Computed values

Task: estimate the PBE+D4 result for CdCl2 (R-3m).
Answer: unit cell volume (hexagonal axes) 225.5 Å³ and number of atoms in the cell 9

Q: What does PET-OMat-S (machine-learned potential) give for half-Heusler yttrium platinum bismuthide?
A: The volume of the conventional unit cell (12 atoms) is 307.1 Å³.

Q: What does DFT (r2SCAN) give for YCu4Si2 (No. 136)?
A: The cell volume V is 200.8 Å³ and the number of atoms in the cell is 14.

Task: estimate the PET-OMAD-S (machine-learned potential) result for Li8ZrO6 (No. 148).
Answer: volume of the unit cell (hexagonal axes, Z = 3) 396.6 Å³

Task: estimate the r²SCAN+rVV10 result for PtSnI8 (No. 5).
Answer: volume of the unit cell 750.6 Å³ and number of atoms in the cell 20

Task: estimate the DFT (PBEsol) result for VNiSi (No. 216).
Answer: unit cell volume 159.3 Å³ and number of formula units Z 4

Task: estimate the DFT (r2SCAN) result for Ni2ZnSi (No. 225).
Answer: conventional cell volume 177.9 Å³, number of atoms in the cell 16 and volume per atom 11.12 Å³

Q: What does rev-vdW-DF2 give for TlGaSeTe (P-6m2)?
A: The cell volume is 244.9 Å³ and the number of atoms in the cell is 8.